First-principles data

Calculations on a two-dimensional structure of Fe₂Ga₂S₅ (space group P-3m1) (1-layer slab) with rVV10 (remark: not the ground state) yield a cleavage energy of 0.34 J/m2.

Calculations on a two-dimensional structure of Pb₂HgO₂Cl₂ (space group C2/m) (1-layer slab) with rev-vdW-DF2 yield a cleavage energy of 0.42 J/m2.

With r²SCAN+D3(BJ), we obtain for a two-dimensional structure of Sn₃GeSSe₇ (space group Cm) (1-layer slab) a cleavage energy of 0.30 J/m2.

With HSE06+D3, we obtain for a two-dimensional structure of CdZn₂Se₃ (space group P2₁/m) (2-layer-thick film) a cleavage energy of 0.29 J/m2.

With HSE06+D3, we obtain for a two-dimensional structure of ZrF₄ (space group Ccce) (2-layer-thick film) a cleavage energy of 0.20 J/m2.

With r²SCAN+rVV10, we obtain for a two-dimensional structure of CoTeBr (space group Pmmn) (1-layer slab) a cleavage energy of 0.31 J/m2.

Calculations on a sheet of CoSBr (space group C2/m) (1 layer) with r²SCAN+rVV10 yield a cleavage energy of 0.28 J/m2.

With r²SCAN+rVV10, we obtain for a two-dimensional structure of InGa₂Te₃ (space group Cm) (1-layer slab) a cleavage energy of 0.25 J/m2.

Calculations on a two-dimensional structure of AlOCl (space group Pca2₁) (2-layer-thick film) with MACE-MPA-0+D3(BJ) (machine-learned potential) yield a cleavage energy of 0.03 J/m2.

With r²SCAN+D3(BJ), we obtain for a two-dimensional structure of WReS₃Se (space group Cm) (1-layer slab) a cleavage energy of 0.48 J/m2.

Calculations on a two-dimensional structure of CoAlCl₆ (space group C2) (1-layer slab) with r²SCAN+rVV10 yield a cleavage energy of 0.21 J/m2.

Calculations on a two-dimensional structure of ScI₃ (space group R-3) (2-layer-thick film) with r²SCAN+D3(BJ) yield a cleavage energy of 0.21 J/m2.

Calculations on a two-dimensional structure of SbSe₂ (space group P-3m1) (1-layer slab) with vdW-DF2 yield a cleavage energy of 0.31 J/m2.

With r²SCAN+D3(BJ), we obtain for a two-dimensional structure of NbTe₂ (space group P-6m2) (3-layer-thick film) a cleavage energy of 0.53 J/m2.

Calculations on a two-dimensional structure of Sb₃AsS₆ (space group Pmc2₁) (1-layer slab) with vdW-DF2 yield a cleavage energy of 0.37 J/m2.

Calculations on a two-dimensional structure of WMo₂SSe₅ (space group Cm) (1-layer slab) with HSE06+D3 yield a cleavage energy of 0.35 J/m2.

Calculations on a two-dimensional structure of Sc₂Se₃ (space group R-3m) (2-layer-thick film) with r²SCAN+D3(BJ) yield a cleavage energy of 0.34 J/m2.

Calculations on a two-dimensional structure of HfZrSnS₆ (space group R3) (1-layer slab) with r²SCAN+D3(BJ)+SOC yield a cleavage energy of 0.30 J/m2.

Calculations on a two-dimensional structure of Cr₂PdTe₆ (space group P-31m) (1-layer slab) with r²SCAN+rVV10 yield a cleavage energy of 0.42 J/m2.

With rVV10, we obtain for a two-dimensional structure of PdV₂Te₆ (space group C2/m) (1-layer slab) a cleavage energy of 0.53 J/m2.

With r²SCAN+D3(BJ), we obtain for a sheet of In6TeS3Se2 (space group Cm) (2 layers) a cleavage energy of 0.26 J/m2.

Calculations on a two-dimensional structure of CuSe₂Cl (space group P2₁/c) (3-layer-thick film) with r²SCAN+D3(BJ)-ATM yield a cleavage energy of 0.28 J/m2.

With rev-vdW-DF2, we obtain for a two-dimensional structure of SnO₂ (space group P-3m1) (3-layer-thick film) a cleavage energy of 0.27 J/m2.

With rVV10, we obtain for a two-dimensional structure of In₂Po₅ (space group C2/m) (1-layer slab) a cleavage energy of 0.44 J/m2.